PBEsol+DMFT predicts that ordered Ba0.5Sr0.5Fe2PAs (#38) has a coefficient of the T-linear term in the electronic heat capacity of 10.385 mJ/(mol K²).
DFT-r2SCAN predicts that SrO2 (#139) has a Cv(50 K) of 17.4 J/(mol K), a Cv(100 K) of 40.2 J/(mol K), a Cv(200 K) of 57.6 J/(mol K), a Cv(298 K) of 63.9 J/(mol K), a Cv(600 K) of 70.8 J/(mol K) and a Cv(1000 K) of 73.2 J/(mol K). Experiment gives SrO2 (I4/mmm) a heat capacity of 69 J/(mol K) (298 K).
PBEsol+DMFT gives NbNi4Ag (#216) a coefficient of the T-linear term in the electronic heat capacity of 11.316 mJ/(mol K²).
PBEsol+DMFT at 600 K with a fixed double counting gives HfTi2Ni9 (P63/mmc) (double counting: fixed, bands: pbesol, kelvin: 600) a proportion of states on the magnetic ions at the poorer edge of the DMFT band gap, defined as 0 if the gap is absent or set by a broad band of 0.00 % and an electronic heat capacity coefficient by DMFT of 12 mJ/(mol K²).